With r2SCAN + SOC, we obtain for electrons in the conduction band of B1 erbium monoarsenide (remark: The undoped crystal's own electrons and holes change the coefficient by 10 μV/K or more up to 10²⁰ per cm³ at 300 K, up to 10²¹ at 600 K and up to 10²¹ at 900 K, and the second set's often at heavier doping and lower temperature too. Those values hang on the overlap, and on giving electrons and holes the same relaxation time. r2SCAN can close a real gap. In the DFT code and without spin-orbit coupling, HSE06 gives these bands no gap) a maximum power factor divided by relaxation time at 300 K of 1.8 ×10¹⁰ W/(m K² s), a maximum power factor divided by relaxation time at 600 K of 7.1 ×10¹⁰ W/(m K² s) and a maximum power factor divided by relaxation time at 900 K of 15 ×10¹⁰ W/(m K² s). With HSE06 hybrid DFT, we obtain for TlCs2Cl5 (space group Pnma) a calculated minimum direct band gap of 3.05 eV, a calculated E_g^SOC of 2.99 eV and a calculated lowest direct bandgap including spin-orbit interaction of 3.05 eV. With r2SCAN+rVV10, we obtain for Zr2MnVPt4 (space group Cmmm) an electronic DOS in a window of about ±0.2 eV centered on the Fermi energy of 0.580 states/eV per atom, a spin polarization near the Fermi level of 5.09 % and a maximum spin magnetic moment on a single atom of 4.089 μ_B. With r2SCAN meta-GGA, we obtain for Ag5La4Sr (space group P4/mmm) an imaginary part of the dielectric constant due to interband transitions at 0.5 eV of 60, an imaginary part of the dielectric constant due to interband transitions at 0.75 eV of 37, an imaginary part of the dielectric constant due to interband transitions at 1 eV of 23, an imaginary part of the dielectric constant due to interband transitions at 1.25 eV of 17, an imaginary part of the dielectric constant due to interband transitions at 1.5 eV of 13 and an imaginary part of the dielectric constant due to interband transitions at 2 eV of 11. Calculations on the (010) surface of columbite-type MgV2O6 (space group Pbcn) (ending in 2 O over 2 O, 2 O and MgV2) with r2SCAN meta-GGA yield a surface energy γ of 0.66 J/m2. With r2SCAN with HSE06 band edges, we obtain for Mg on the Ge site in orthoenstatite-type magnesium metagermanate (site 8c at 0.19 0.03 0.84) a 0–0 transition energy for hole capture starting from charge state -2 of 2.84 eV. Calculations on Pt7ScP2 (space group I4/mmm) with r2SCAN meta-GGA yield a C_abs/V of a small sphere in water (400–700 nm) of 11 μm²/μm³ and a C_abs/V of a small sphere in water (700–1350 nm) of 4.6 μm²/μm³. With DFT (PBEsol), we obtain for substitutional B on the C site in MoVC (space group Pca2_1) (1 in 8) an electronic DOS in a window of about ±0.4 eV centered on the Fermi energy of 0.535 states/eV per atom.